1. AlCuTeSe [Cc, No. 9], V_Al center: r²SCAN with HSE06 band edges (remark: further charges may be stable) charge-state transition level (2-/3-) referenced to the VBM 1.59 eV, charge-state transition level (2-/3-) under the CBM 0.57 eV
2. ZnBaAsF [P4/nmm, No. 129], C_As center: r²SCAN with HSE06 band edges (remark: further charges may be stable) charge-state transition level (0/1-) referenced to the VBM 0.47 eV, charge-state transition level (0/1-) under the CBM 0.53 eV
3. Mg2In2Se5 [P-3m1], Mg vacancy: DFT-HSE06 (remark: further charges may be stable) charge-state transition level (0/2-) referenced to the VBM 1.04 eV, charge-state transition level (0/2-) under the CBM 0.41 eV
4. Ga27As26N [P1, No. 1], Mg_Ga center, 1a (0.7, 0.38, 0.38): DD-RSH-CAM charge-state transition level (0/1-) referenced to the VBM 0.02 eV, charge-state transition level (0/1-) under the CBM 1.15 eV
5. wurtzite AlN [P63mc], P on Al's site: DD-RSH-CAM (remark: further charges may be stable) charge-state transition level (2+/0) referenced to the VBM 4.73 eV, charge-state transition level (2+/0) under the CBM 1.74 eV, charge-state transition level (0/2-) referenced to the VBM 5.40 eV, charge-state transition level (0/2-) under the CBM 1.07 eV, charge-state transition level (2-/4-) referenced to the VBM 6.20 eV, charge-state transition level (2-/4-) under the CBM 0.27 eV
6. Al7YN8 [Cm, No. 8], Zr_Y center: r²SCAN with HSE06 band edges (remark: further charges may be stable) charge-state transition level (1+/0) referenced to the VBM 4.06 eV, charge-state transition level (1+/0) under the CBM 0.47 eV
7. GaMg2CuSe4 [I-42m, No. 121], Zn_Cu center: DFT-HSE06 (remark: further charges may be stable) charge-state transition level (1+/0) referenced to the VBM 2.18 eV, charge-state transition level (1+/0) under the CBM 0.03 eV
8. fergusonite LaNbO4 [C2/c], La on Nb's site: r²SCAN with HSE06 band edges (remark: further charges may be stable) charge-state transition level (1-/2-) referenced to the VBM 1.35 eV, charge-state transition level (1-/2-) under the CBM 4.02 eV